First-principles data

## (11-20)-oriented CsPbTlBr6 surface (space group P312), 7.5 Å thick layer
PBEsol+D3(BJ) results
remark: doubtful: it includes the strain energy of another functional's geometry
surface energy: 0.18 J/m2

## (012)-oriented Sc3InO2 surface (space group Pmmn)
r²SCAN results
surface energy: 1.21 J/m2

## (20-21)-oriented Co7Zn surface (space group P-6m2)
r²SCAN results
surface energy: 2.29 J/m2

## (10-10)-oriented Ti7NbN8 surface (space group P63/mmc)
r²SCAN results
surface energy: 2.74 J/m2

## Ti2NbSn (space group P42/mmc), (111) surface
r²SCAN results
surface energy: 1.85 J/m2

## (230)-oriented Cu2HgSiSe4 surface (space group Pmn21)
r²SCAN results
surface energy: 0.27 J/m2

## (21-31)-oriented lithium niobate-type MgTiO3 surface
r²SCAN results
surface energy: 1.69 J/m2

## (10-10)-oriented Hg surface (space group P6/mmm), outermost layer Hg, subsurface Hg
r²SCAN results
surface energy: 0.25 J/m2

## (102)-oriented Zr3Pt4Sb4 surface (space group I-42m)
r²SCAN results
surface energy: 1.41 J/m2

## (001)-oriented YInTe4 surface (space group I4/mcm)
r2SCAN+rVV10 results
remark: may be polar
surface energy: 0.39 J/m2

## Zn5Se4S (space group I-4), (120) surface
r²SCAN results
surface energy: 0.44 J/m2

## (111)-oriented Pd2Ni6N surface (space group Fm-3m), 8.4 Å thick layer
r2SCAN+rVV10 results
surface energy: 2.25 J/m2

## GeO2 (space group Pa-3), (110) surface
r²SCAN results
surface energy: 1.06 J/m2

## IrRhCoCu (space group P3m1), (11-20) surface, 6.6 Å film
GGA-PBEsol results
surface energy: 2.74 J/m2

## Ag2Sn2Te3 (space group R-3m), (10-11) surface
r2SCAN+rVV10 results
surface energy: 0.41 J/m2

## (110)-oriented stannite CuZn2GaSe4 surface
r²SCAN results
surface energy: 0.43 J/m2

## (211)-oriented RbSrCl3 surface (space group Pm-3m)
r2SCAN+rVV10 results
remark: perhaps lowered by a distortion
surface energy: 0.32 J/m2

## (112)-oriented NbIBr2Cl surface (space group Immm)
r2SCAN+rVV10 results
surface energy: 0.19 J/m2

## Fe2GeO5 (space group P42/mbc), (001) surface
r²SCAN results
surface energy: 1.07 J/m2

## TaWMo4 (space group Cmmm), (100) surface, 8.9 Å film
PET-OMat-S (machine-learned potential) results
surface energy: 2.87 J/m2

## (10-10)-oriented Na3As-type Na3P surface, outermost layer a half layer of Na, subsurface Na2P
r²SCAN results
surface energy: 0.36 J/m2

## (010)-oriented La2AgF8 surface (space group C2/m), 5.6 Å thick layer
SevenNet-l3i5 (machine-learned potential) results
surface energy: 0.38 J/m2

## La3Ni4Si4 (space group Immm), (114) surface, ending in Si over Si and LaNi
r²SCAN results
surface energy: 1.14 J/m2

## (101)-oriented PdAs2 surface (space group Pnnm)
r2SCAN+rVV10 results
surface energy: 0.95 J/m2